Simulation summary

At the r2SCAN meta-GGA level, LiV3Co4Sb4 (I-42m) shows an electrons per atom (filled shells, V 3d) of 3.9, a band centre from the valence band top (filled shells, V 3d) of -1.64 eV, an electrons per atom (filled shells, Co 3d) of 8.0, a band centre from the valence band top (filled shells, Co 3d) of -1.64 eV, an electrons per atom (filled shells, Sb 5s) of 1.6 and a band centre from the valence band top (filled shells, Sb 5s) of -9.98 eV.